RbGdHgS<sub>3</sub> [No. 63]
functional: r2SCAN+rVV10
EFG V<sub>zz</sub> (Rb): 2.06 ×10²¹ V/m²
absolute value of eQV_zz/h at the rubidium nucleus: 6.65 MHz
highest Rb NQR frequency: 3.33 MHz
EFG V<sub>zz</sub> (Gd): 7.55 ×10²¹ V/m²
EFG asymmetry (Gd): 0.44

Si<sub>1−x</sub>Ge<sub>x</sub> (x = 0.28125)/Ge<sub>1−x</sub>Sn<sub>x</sub> (x = 0.09375) heterojunction (substrate: Ge(001))
functional: HSE06 with spin–orbit coupling
barrier height for electrons going from Si<sub>0.71875</sub>Ge<sub>0.28125</sub> to Ge<sub>0.90625</sub>Sn<sub>0.09375</sub>: 0.491 eV
barrier height for holes going from Si<sub>0.71875</sub>Ge<sub>0.28125</sub> to Ge<sub>0.90625</sub>Sn<sub>0.09375</sub>: -0.588 eV
calculated energy gap of Si<sub>0.71875</sub>Ge<sub>0.28125</sub>: 0.556 eV
calculated energy gap of Ge<sub>0.90625</sub>Sn<sub>0.09375</sub>: 0.459 eV

MgHf<sub>4</sub>S<sub>8</sub> [No. 216]
functional: r2SCAN+rVV10
volume: 21.8 Å3/atom

MgNiIr<sub>2</sub> [No. 8]
functional: r2SCAN
partial DOS of Ni 3d states at E<sub>F</sub> per eV and Ni atom: 0.75
partial DOS of Ir 5d states at E<sub>F</sub> per eV and Ir atom: 0.67

orthorhombic MgB<sub>7</sub> (001) covered by rhombohedral double perovskite Ba<sub>2</sub>BiSbO<sub>6</sub> (10-11)
functional: r2SCAN+rVV10 with HSE06 band edges
barrier height for holes going from Ba<sub>2</sub>BiSbO<sub>6</sub> to MgB<sub>7</sub>: -1.12 eV

SnZnSe<sub>2</sub> [No. 186]
functional: r2SCAN+D3(BJ)
ΔE<sub>f</sub>: -0.49 eV atom⁻¹

Sc2BiP [P63/mmc]
functional: r2SCAN
ΔE<sub>f</sub>: -1.24 eV atom⁻¹

Tb<sub>7</sub>MnBr<sub>12</sub> [No. 148]
functional: r2SCAN+rVV10
m<sub>h</sub>* (ab plane): 1.9 m0
m<sub>h</sub>* along c: 4.8 m0

Ti<sub>5</sub>Te [No. 65]
functional: HSE06
elastic-constant Debye temperature T<sub>D</sub>: 402.8 K

Bi<sub>6</sub>HfO<sub>8</sub>(PO<sub>4</sub>)<sub>2</sub> [No. 5], Sn incorporated on the Bi sublattice (SnBi), site 4c at 0.01 0 0.35, in the growth that favours it most
functional: r2SCAN with HSE06 band edges
energy of defect formation with the Fermi level at the gap centre: 1.87 eV

Y<sub>8</sub>C<sub>3</sub>NSe<sub>3</sub> [No. 166]
functional: r2SCAN
occupation n_4p per Se atom: 4.6
Se 4p-band center vs. E<sub>F</sub> (occupied states): -4.26 eV

W<sub>2</sub>MoS<sub>2</sub>Se<sub>2</sub>Te<sub>2</sub> [No. 156], +3% biaxial strain in the (0001) plane
functional: SevenNet-0+D3(BJ) (machine-learned potential)
volume: 21.8 Å3/atom

CaPb<sub>2</sub>Te<sub>3</sub> [No. 71], -0.5% uniaxial strain along [010]
functional: PBEsol
directionally averaged hole effective mass (harmonic mean): 0.148 m0
strain-induced change in total energy: 0.342 meV per atom
uniaxial normal stress (compression negative): -0.597 GPa

Ba<sub>2</sub>AuAs [No. 225], electrons
functional: HSE06 with spin–orbit coupling
Seebeck coefficient at 600 K and a carrier concentration of 1e+18 cm⁻³: -551 μV/K
Seebeck coefficient at 600 K and a carrier concentration of 1e+19 cm⁻³: -355 μV/K
Seebeck coefficient at 600 K and a carrier concentration of 1e+20 cm⁻³: -171 μV/K
Seebeck coefficient at 600 K and a carrier concentration of 1e+21 cm⁻³: -53 μV/K

Ta<sub>0.92</sub>Zr<sub>0.08</sub>O<sub>2.46</sub> glass
functional: r2SCAN+rVV10
remark: a learned potential made the glass
Cahill-Pohl minimum thermal conductivity at 300 K: 0.77 W/m-K
high-temperature limit of the Cahill-Pohl minimum thermal conductivity: 0.82 W/m-K
longitudinal sound speed c<sub>L</sub>: 4.08 km s⁻¹
shear wave velocity: 2.24 km s⁻¹

TbAgSe<sub>2</sub> [No. 109]
functional: r2SCAN
remark: has imaginary modes
most negative phonon frequency: -53 1/cm
highest lattice vibrational frequency: 219 1/cm
highest LO phonon frequency at Γ: 219 1/cm